First-principles data

crystal, symmetry, functional, result
tetragonal YZrSn, P4/nmm, optB88-vdW, unit-cell volume 158.3 Å³; number of formula units Z 2; volume per atom 26.38 Å³
monoclinic ZrS3, P2_1/m, DFT (LDA), cell volume V (Z = 2) 155.7 Å³
orthorhombic NbZr3N4, Cmmm, PET-OMAD-S (machine-learned potential), unit cell volume 183.1 Å³; number of atoms in the cell 16
orthorhombic YAl3N4, Cmmm, DFT (PBE), unit-cell volume (16 atoms) 162.4 Å³; volume per atom 10.15 Å³
cubic Dy2Pt2O7, Fd-3m, hybrid DFT (HSE06), cell volume V 1044 Å³; number of formula units Z 8
1T-CoTe2, -, r2SCAN+rVV10, unit cell volume 67.41 Å³; number of atoms in the cell 3
tetragonal PbTiO3, P4mm, SCAN, unit cell volume 65.59 Å³; number of atoms in the cell 5
tetragonal Cs2ZnF5, P4/mmm, MS-PBEl, unit cell volume 185.4 Å³; number of atoms in the cell 8